Within PBEsol+DMFT, BiV2F9 in P321 is found to have a largest lasting moment of a d shell in the paramagnet of 1.966 μB and a largest instantaneous moment of a d shell of 2.080 μB.
Within r²SCAN+rVV10, non-crystalline Ti0.48Ta0.25Hf0.07Te0.2O2.125 (remark: a learned potential made the glass; this method failed its lab check; its conductivities tend to be low) is found to have a Allen-Feldman thermal conductivity (100 K) of 0.360 W/(m K), a Allen-Feldman thermal conductivity (150 K) of 0.497 W/(m K), a Allen-Feldman thermal conductivity (200 K) of 0.597 W/(m K), a Allen-Feldman thermal conductivity (250 K) of 0.671 W/(m K), a Allen-Feldman thermal conductivity (400 K) of 0.797 W/(m K) and a Allen-Feldman thermal conductivity (500 K) of 0.838 W/(m K).